- trigonal TaZrC in P31m, No. 157: DFT (PBEsol) DOS near E_F (about ±0.2 eV) 0.690 states/eV per atom, VRH shear modulus G 98.58 GPa, Young's modulus (Voigt–Reuss–Hill average) 256.4 GPa, elastic stiffness constant C11 351.9 GPa, elastic stiffness constant C12 148.1 GPa, elastic stiffness constant C13 146.2 GPa
- hexagonal TaAu2 in P6/mmm, No. 191: optB86b-vdW DOS near E_F (about ±0.2 eV) 0.326 states/eV per atom, average electron speed at the Fermi level 6.247 10⁵ m/s
- orthorhombic Hf6Fe5Co(001) slab in Immm, No. 71, t_film = 6.6 Å: DFT (PBEsol) DOS near E_F (about ±0.2 eV) 1.180 states/eV per atom, spin polarisation near the Fermi level -38.66 %, highest spin magnetic moment among all atomic sites 0.907 μB
- orthorhombic Ti3Ge(010) slab in Cmcm, No. 63, t_film = 9.1 Å: DFT-LDA DOS near E_F (about ±0.2 eV) 1.145 states/eV per atom
- δ-Pd2Al3 in P-3m1, (11-20) surface, 8.4 Å film: r2SCAN meta-GGA (remark: doubtful: the k-mesh, or the interpolation on it, may be too coarse) DOS near E_F (about ±0.2 eV) 0.362 states/eV per atom
- tetragonal MgNb2Ni3 in P4/mmm, No. 123, (001) biaxial strain, ε = -0.8%: DFT-LDA DOS near E_F (about ±0.2 eV) 0.680 states/eV per atom
- tetragonal TiAgAl6 in P4/mmm, No. 123, at the lattice parameters of TiCuAl6: rSCAN DOS near E_F (about ±0.2 eV) 0.524 states/eV per atom
- quaternary Heusler MnCoNiSn, (001) biaxial strain, ε = +0.5%: HSE06 hybrid DFT DOS near E_F (about ±0.2 eV) 0.166 states/eV per atom, spin polarisation near the Fermi level 48.56 %, highest spin magnetic moment among all atomic sites 4.128 μB, E_strain 0.323 meV atom⁻¹, average of the two in-plane principal stresses (tension taken as positive) 0.803 GPa
- monoclinic TaSi3Ge4 in Pm, No. 6: HSE06 hybrid DFT (remark: doubtful: a missing or small moment may come from starting with too little spin, or none) DOS near E_F (about ±0.2 eV) 0.458 states/eV per atom
- hexagonal Ti2CSb in P6_3/mmc, No. 194: HISS DOS near E_F (about ±0.2 eV) 0.496 states/eV per atom
- Al2SbAs in P4/mmm, +2.4% uniaxial strain along [110], other dimensions held: DFT-LDA DOS near E_F (about ±0.2 eV) 0.527 states/eV per atom, average electron speed at the Fermi level 6.198 10⁵ m/s
- tetragonal BaCoGa6 in P4/mmm, No. 123: rev-vdW-DF2 DOS near E_F (about ±0.2 eV) 0.473 states/eV per atom
- tetragonal PdCuSn4 in P4/mmm, No. 123, uniaxial [001] strain of -0.75%: r2SCAN+SOC DOS near E_F (about ±0.2 eV) 0.319 states/eV per atom, E_strain 0.308 meV atom⁻¹, axial stress under uniaxial loading (tensile positive) -0.489 GPa
- Ir2Rh2Cu in Cm, at 10 GPa: r2SCAN meta-GGA DOS near E_F (about ±0.2 eV) 0.895 states/eV per atom
- tetragonal PtCu4 in I4/mmm, No. 139: BEEF-vdW DOS near E_F (about ±0.2 eV) 0.317 states/eV per atom
- tetragonal Ta2Se in P4/nmm, No. 129: rev-vdW-DF2 DOS near E_F (about ±0.2 eV) 0.683 states/eV per atom
- tetragonal Ti2TaZn in P4/mmm, No. 123: WC DOS near E_F (about ±0.2 eV) 1.311 states/eV per atom, average electron speed at the Fermi level 2.906 10⁵ m/s
- Nb5Cr in Cmmm, at 10 GPa: HISS DOS near E_F (about ±0.2 eV) 0.853 states/eV per atom
- orthorhombic TiMoAl2(010) slab in Imm2, No. 44, t_film = 12.6 Å: WC DOS near E_F (about ±0.2 eV) 0.710 states/eV per atom
- rhombohedral Ba5Sr2(11-20) slab in R-3m, No. 166, t_film = 10.2 Å: HSE06 hybrid DFT DOS near E_F (about ±0.2 eV) 0.988 states/eV per atom
- Cu3Au-type NbIr3: HSE06 hybrid DFT DOS near E_F (about ±0.2 eV) 0.224 states/eV per atom, average electron speed at the Fermi level 8.662 10⁵ m/s
- tetragonal Cr2Mn3Al in P4/mmm, No. 123: DFT (PBEsol) DOS near E_F (about ±0.2 eV) 0.701 states/eV per atom, VRH shear modulus G 137.7 GPa, Young's modulus (Voigt–Reuss–Hill average) 349.4 GPa, elastic stiffness constant C11 465.2 GPa, elastic stiffness constant C12 160.9 GPa, elastic stiffness constant C13 149.5 GPa
- tetragonal LaTiRh2Zn in I-4m2, No. 119: HSE06 hybrid DFT DOS near E_F (about ±0.2 eV) 0.493 states/eV per atom
- rhombohedral SnNS3 in R-3, No. 148, uniaxial [11-20] strain of -1.2%: vdW-DF-cx DOS near E_F (about ±0.2 eV) 0.241 states/eV per atom